DFT results

* BaDy2CoO5 [Immm]: PBE unit cell volume 250.2 Å³, number of formula units Z 2
* LaSi₃Zn [I4mm, tetragonal]: PBEsol conventional cell volume 184.4 Å³, number of atoms in the cell 10
* chalcopyrite-ordered AsGa₂Sb: r²SCAN conventional cell volume (16 atoms) 410.1 Å³
* AsGa₂H₂Sr [Cm, monoclinic]: r²SCAN unit cell volume (24 atoms) 454.1 Å³